Calculated properties

* cubic PdCr₂Se₄ (space group Fd-3m): DFT-r2SCAN N(EF) 0.45 per eV per atom
* monoclinic InZr₅S₈ (space group C2/m): DFT-r2SCAN N(EF) 0.54 per eV per atom
* Ba3Zn2Ga4 (space group P-6m2): DFT-r2SCAN N(EF) 0.45 per eV per atom
* Hf2Zr3Cu3 (space group Immm): DFT-r2SCAN N(EF) 0.76 per eV per atom